Calculated properties

When LiLuS2 (R-3m) is calculated with PET-OMat-S (machine-learned potential), the lowest optical-branch frequency at the BZ center (negative for an imaginary mode) is 138.4 cm⁻¹. We ran SevenNet-l3i5 (machine-learned potential) on Ni2CoGa (F-43m) and found that its lowest optical-branch frequency at the BZ center (negative for an imaginary mode) is 179.9 cm⁻¹. We ran r²SCAN on BaNi2Sn2O7 (I4/mmm) (remark: not the ground state) and found that its lowest optical-branch frequency at the BZ center (negative for an imaginary mode) is 106.6 cm⁻¹. We ran PBEsol on CdInAsS (R3m) and found that its lowest optical-branch frequency at the BZ center (negative for an imaginary mode) is 41.34 cm⁻¹. We ran r²SCAN on GeBiF5 (C2/c) and found that its lowest optical-branch frequency at the BZ center (negative for an imaginary mode) is -155.9 cm⁻¹, its orientationally averaged electronic relative permittivity εr,∞ is 2.853 and its n∞ (orientational average) is 1.689. When BaSnF6 (Cmme) is calculated with SevenNet-l3i5+D3(BJ) (machine-learned potential), the lowest optical-branch frequency at the BZ center (negative for an imaginary mode) is -50.84 cm⁻¹. When OsOBr2 (Immm) (on the lattice of OsOCl2) is calculated with r2SCAN+D3(BJ), the lowest optical-branch frequency at the BZ center (negative for an imaginary mode) is 102.5 cm⁻¹. We ran SevenNet-0 (machine-learned potential) on Ba3Ga2O6 (I4/mmm) (lattice fixed to that of Sr3Ga2O6) and found that its lowest optical-branch frequency at the BZ center (negative for an imaginary mode) is 62.78 cm⁻¹. When Zn6S5Se (P3m1) is calculated with PBEsol, the lowest optical-branch frequency at the BZ center (negative for an imaginary mode) is 38.50 cm⁻¹, the Tr(κL)/3 at room temperature is 18.62 W/mK, the phonon thermal conductivity κph in the plane normal to c at room temperature is 20.58 W/mK and the lattice thermal conductivity (κxx + κyy + κzz)/3 at room temperature with one isotope per element is 19.78 W/mK. We ran PET-MAD-S 1.6 (machine-learned potential) on TiTaWCu (F-43m) and found that its lowest optical-branch frequency at the BZ center (negative for an imaginary mode) is 168.1 cm⁻¹. We ran PET-OMat-S+D3(BJ) (machine-learned potential) on GeBiTe3 (R-3) and found that its lowest optical-branch frequency at the BZ center (negative for an imaginary mode) is 26.17 cm⁻¹. When Co2Cu2Ni3 (R3m) is calculated with EAM (force field), the lowest optical-branch frequency at the BZ center (negative for an imaginary mode) is 56.20 cm⁻¹.